Simulation summary

1. ScNi2P2 (space group P-3m1): PBEsol room-temperature resistivity 24.6 uOhm cm
2. Pnma YF3 (111) grown on C2/m As2Te3 (001): r2SCAN+rVV10 separation work 0.364 J m⁻², minimum atom–atom distance between film and substrate 2.83 angstrom, interface dipole 0.410 eV
3. CaAgNiF6 (space group C2/c): r2SCAN+U hull distance 90 meV/atom, ρ_calc 4.36 g/cc
4. V3(PO4)2 (space group P2_1/c): HSE06 calculated minimum direct band gap 3.85 eV
5. EuIrGe3 (space group I4mm): r2SCAN effective isotropic shear modulus μ 48.0 GPa, E_iso 124 GPa, effective isotropic Poisson ratio 0.297, elastic constant C11 176 GPa, elastic constant C12 51.6 GPa, elastic constant C13 72.2 GPa
6. SrCu2GaAl (space group Imm2): r2SCAN volume 19.1 Å³ per atom
7. Hf2GaN (space group R3m): r2SCAN in-plane ρ0 × λ (⊥ c) 13.65 10⁻¹⁶ Ω m², out-of-plane (c-axis) ρλ product 23.79 10⁻¹⁶ Ω m²
8. BaScSb (space group P4/nmm): r2SCAN+rVV10, from the Fermi surface average unscreened plasma frequency 1.75 eV